When NaBi3O10I2 [P1, #1] is calculated with PBE, the computed smallest valence-to-conduction band separation at the same k-point is 2.33 eV. We ran r2SCAN on intermetallic KLaSn [Pnma, #62] and found that its computed smallest valence-to-conduction band separation at the same k-point is 0.81 eV. We ran HSE06 on LaH2S2Cl [P21/m, #11] and found that its computed smallest valence-to-conduction band separation at the same k-point is 3.77 eV. We ran HSE06 on LuPaO4 [I41/amd] and found that its computed smallest valence-to-conduction band separation at the same k-point is 4.50 eV. We ran HSE06 on Mg2GeO4 [Fd-3m] and found that its computed smallest valence-to-conduction band separation at the same k-point is 5.28 eV. Experimentally, Mg2GeO4 (spinel, Fd-3m) has an optical gap of 5.1 eV (film, spectroscopic ellipsometry). We ran HSEsol on Cu3PS4 [I-42m, #121] and found that its computed smallest valence-to-conduction band separation at the same k-point is 2.44 eV, its ρ is 4.29 g/cm3 and its E_hull (compound itself excluded from the hull) is 9 meV atom⁻¹. When UO2F2 [R-3m, #166] is calculated with HSE06, the computed smallest valence-to-conduction band separation at the same k-point is 5.00 eV. We ran HSEsol on RbCuZnTe2 (rubidium copper zinc telluride) [I-4m2, #119] and found that its computed smallest valence-to-conduction band separation at the same k-point is 1.82 eV, its ρ is 5.64 g/cm3 and its E_hull (compound itself excluded from the hull) is 1 meV atom⁻¹. When CsTaB2O6 [P-62m] is calculated with HSE06, the computed smallest valence-to-conduction band separation at the same k-point is 5.02 eV and the computed band gap including spin-orbit coupling is 4.36 eV. We ran r2SCAN on K2S2O7 [C2/c, #15] and found that its computed smallest valence-to-conduction band separation at the same k-point is 6.32 eV. We ran r2SCAN on brannerite V2CdO6 and found that its computed smallest valence-to-conduction band separation at the same k-point is 2.61 eV. We ran HSE06 on BiIrSe (bismuth iridium selenide) [R3, #146] and found that its computed smallest valence-to-conduction band separation at the same k-point is 1.55 eV. When LaCuSe2 [P21/c] is calculated with HSE06, the computed smallest valence-to-conduction band separation at the same k-point is 1.72 eV. We ran PBE on SrIn2S4 (strontium indium sulfide) [Cccm, #66] and found that its computed smallest valence-to-conduction band separation at the same k-point is 2.19 eV. When Be2TaN3 (beryllium tantalum nitride) [P-3m1, #164] is calculated with HSE06, the computed smallest valence-to-conduction band separation at the same k-point is 2.44 eV. When Cs2AgCuO2 (cesium silver copper oxide) [Amm2, #38] is calculated with HSE06, the computed smallest valence-to-conduction band separation at the same k-point is 2.30 eV.